formula, space group, functional, result
rhombohedral perovskite AlLaO3, -, DFT-PBEsol, unit cell volume (hexagonal axes) 324.9 Å³; number of formula units Z 6; volume per atom 10.83 Å³
Mo2B3, Imm2, AM05, unit cell volume (10 atoms) 95.12 Å³